According to r2SCAN, ordered Ba0.5Ca0.5Zr4P6O24 [P-1] has a distance to the convex hull of 2 meV atom⁻¹, an atomization energy per atom of 6.26 eV per atom and a theoretical density of 3.29 g/cm^3. At the r2SCAN level, Ra2CdB6O12 [R-3] shows an electron effective mass of 0.50 mₑ. According to HSE06, Ho2YbSe4 [Pnma] (remark: 4f levels left out) has a calculated band-gap energy of 1.0 eV. At the PET-OMat-S (machine-learned potential) level, ReAlSi [I4mm] shows an enthalpy of formation of -0.5 eV per atom. At the r2SCAN level, Ni2AuZn [P4/mmm] shows a bulk modulus of 178 GPa. At the r2SCAN level, Ni8AlP2 [Immm] shows an average volume per atom of 11 Å³/atom. According to PBEsol, CaSc2O4 [P21/m] has an ε(0) of 18. According to rVV10, C2H2Cl4 [P21/c] (external pressure of 0.5 GPa) has an average volume per atom of 17 Å³/atom. At the r2SCAN level, La12Rh6In [Im-3] shows an interband ε2 at 3 eV of 13 and an interband ε2 at 5 eV of 6.8. At the r2SCAN+rVV10 level, Ba2AgAlS4 [P21/c] (at 300 K) shows a median free path of the heat carriers of 20 nm, a κ-weighted median phonon speed of 2.1 km/s and a median τ of heat-carrying phonons of 7.7 ps. At the r2SCAN+U level, Tl2AgCeCl6 [P21/c] shows a number of electrons in occupied 6s states per Tl atom of 2.0, an occupied Tl 6s band center relative to the valence band maximum of -4.25 eV, a number of electrons in occupied 6p states per Tl atom of 0.7, a number of electrons in occupied 4d states per Ag atom of 9.9, an occupied Ag 4d band center relative to the valence band maximum of -2.31 eV and a number of electrons in occupied 5d states per Ce atom of 1.6. At the r2SCAN+rVV10 level, MgSc2S4(110) [Fd-3m] covered by ZnS(110) [F-43m] shows a shortest interatomic distance across the interface of 2.28 angstrom. At the PET-OMat-S (machine-learned potential) level, V11Fe [Immm] shows a bulk modulus of 179 GPa. At the PET-OMat-S (machine-learned potential) level, CdSc2Ag [P4/mmm] (remark: without LO-TO splitting) shows a maximum zone-center phonon frequency (no LO-TO splitting) of 196 cm^-1. According to Stillinger-Weber (force field), cubic HgTe [F-43m] (-3% (110) biaxial strain) has an E_strain of 12.14 meV atom⁻¹ and a half-trace of the in-plane stress tensor (compression negative) of -1.926 GPa. According to r2SCAN+rVV10, YPSe2S2 [P-1] has an enthalpy of formation of -1.1 eV per atom. At the r2SCAN+rVV10 level, Nb(110) on CaZrO3(001) (orthorhombic perovskite structure) (remark: this method failed a lab check: a work of adhesion's change between two substrates) shows a W_sep of 2.03 J/m^2, a work of adhesion (limited to the metal's work of cohesion) of 2.03 J/m^2 and a wetting angle of 100 degrees. At the PBEsol level, Ti2Ir3Ga [C2/m] shows a calculated band-gap energy of 0.0 eV. According to PBEsol, NiZnTe [F-43m] has a lowest ω_opt(Γ) (< 0 if imaginary) of 139.4 cm^-1, an EPC constant λ of 0.233 and an electronic mean free path at T = 300 K of 10.20 nm. At the r2SCAN level, BaSrLuBiO6 [Pc] shows an energy of the self-trapped hole level above the valence band maximum of 1.25 eV and a self-trapping energy of the hole polaron of 0.333 eV. According to r2SCAN+rVV10, YInSe3 [P3m1] has a C11 of 79.2 GPa, a C12 of 30.4 GPa, a C13 of 20.0 GPa, a C33 of 42.3 GPa, a C44 of 12.2 GPa and a C14 of 5.7 GPa. At the r2SCAN level, NaLuO2 [P63/mmc] (-1% [1-100] uniaxial strain) shows a lattice constant a of 3.284 angstrom, a cell parameter along the c axis of 11.19 angstrom, a theoretical density of 7.261 g/cm^3, an average nearest-neighbor distance ⟨dNN⟩ of 2.291 angstrom, a shortest O nearest-neighbour distance of 2.225 angstrom and a first-shell O bond distance (max.) of 2.514 angstrom. According to r2SCAN, Zr3N2 [Immm] has a C44 of 92.3 GPa, a C55 of 112 GPa and a C66 of 112 GPa. At the r2SCAN level, La2Co3Si [R-3m] shows an average Bader charge of La of 1.07 e, an average Bader charge of Co of -0.55 e and an average Bader charge of Si of -0.50 e.